{"compound": "sodium gallium sulfide Na₃GaS₃", "space_group": "P2₁/c, #14", "method": "r²SCAN", "energy above the convex hull [meV per atom]": 0.0, "cohesion energy [eV atom⁻¹]": 3.36, "volumetric mass density [g/cm^3]": 2.49}
{"compound": "cesium aluminum selenide CsAlSe₂", "space_group": "C2/c, #15", "method": "r2SCAN+rVV10", "energy above the convex hull [meV per atom]": 0.0, "cohesion energy [eV atom⁻¹]": 3.87, "volumetric mass density [g/cm^3]": 3.97}
{"compound": "NpBrCl2", "space_group": "Cc", "method": "r2SCAN+U", "energy above the convex hull [meV per atom]": 87, "volumetric mass density [g/cm^3]": 4.57}
{"compound": "gallium vanadium oxide GaVO₃", "space_group": "P6₃/mmc, #194", "method": "r2SCAN+U", "energy above the convex hull [meV per atom]": 63, "volumetric mass density [g/cm^3]": 5.40}
{"compound": "barium iron oxide BaFe₄O₇", "space_group": "P6₃/m, #176", "method": "r2SCAN+U", "energy above the convex hull [meV per atom]": 0.0, "volumetric mass density [g/cm^3]": 4.91}
{"compound": "Pa(BH4)3", "space_group": "Fm-3c", "method": "r²SCAN", "energy above the convex hull [meV per atom]": 26, "cohesion energy [eV atom⁻¹]": 3.51, "volumetric mass density [g/cm^3]": 2.45, "DFT+SOC formation energy [eV atom⁻¹]": -0.193}
{"compound": "C6H2BrClI2", "space_group": "P21", "method": "r2SCAN+rVV10", "energy above the convex hull [meV per atom]": 288, "cohesion energy [eV atom⁻¹]": 4.58, "volumetric mass density [g/cm^3]": 3.28, "DFT+SOC formation energy [eV atom⁻¹]": 0.140}
{"compound": "Rb2AuHCl6", "space_group": "I4/mmm", "method": "r2SCAN+rVV10", "energy above the convex hull [meV per atom]": 6, "cohesion energy [eV atom⁻¹]": 2.87, "volumetric mass density [g/cm^3]": 3.74, "DFT+SOC formation energy [eV atom⁻¹]": -1.311}
{"compound": "Ba4In2Am2O11", "space_group": "Amm2", "method": "r²SCAN", "energy above the convex hull [meV per atom]": 28, "cohesion energy [eV atom⁻¹]": 5.26, "volumetric mass density [g/cm^3]": 7.51, "DFT+SOC formation energy [eV atom⁻¹]": -2.734}
{"compound": "francium hafnium selenide Fr₄HfSe₄", "space_group": "I4̄2m, #121", "method": "r2SCAN+rVV10", "energy above the convex hull [meV per atom]": 0.0, "volumetric mass density [g/cm^3]": 5.86, "DFT+SOC formation energy [eV atom⁻¹]": -1.469}
{"compound": "rubidium mercury selenide Rb₂HgSe", "space_group": "Fm3̄m, #225", "method": "r2SCAN+rVV10", "energy above the convex hull [meV per atom]": 38, "cohesion energy [eV atom⁻¹]": 2.19, "volumetric mass density [g/cm^3]": 5.51, "DFT+SOC formation energy [eV atom⁻¹]": -0.900}
{"compound": "scheelite-type hafnium silicate", "space_group": "I4₁/a, #88", "method": "r²SCAN", "energy above the convex hull [meV per atom]": 71, "cohesion energy [eV atom⁻¹]": 7.11, "volumetric mass density [g/cm^3]": 7.71, "DFT+SOC formation energy [eV atom⁻¹]": -3.377, "observed": "density = 7.76 g/cm³ (scheelite type); HfSiO4 (hafnon (zircon structure), I41/amd): formation enthalpy = -2050.6 kJ/mol (298 K, drop solution calorimetry)"}
{"compound": "CsK2Sc(PO4)2", "space_group": "P-3m1", "method": "r²SCAN", "energy above the convex hull [meV per atom]": 0.0, "cohesion energy [eV atom⁻¹]": 5.35, "volumetric mass density [g/cm^3]": 3.59}
{"compound": "Ba₂MgMo₄O₁₀(SeO₃)₄", "space_group": "P1, #1", "method": "r2SCAN+U", "energy above the convex hull [meV per atom]": 77, "volumetric mass density [g/cm^3]": 4.48}
{"compound": "Zr₂ON₂", "space_group": "Cm, #8", "method": "r²SCAN", "energy above the convex hull [meV per atom]": 71, "cohesion energy [eV atom⁻¹]": 7.09, "volumetric mass density [g/cm^3]": 6.20}
{"compound": "IrTe2Cl", "space_group": "R3m", "method": "r2SCAN+rVV10", "energy above the convex hull [meV per atom]": 150, "cohesion energy [eV atom⁻¹]": 3.89, "volumetric mass density [g/cm^3]": 7.19, "DFT+SOC formation energy [eV atom⁻¹]": -0.390}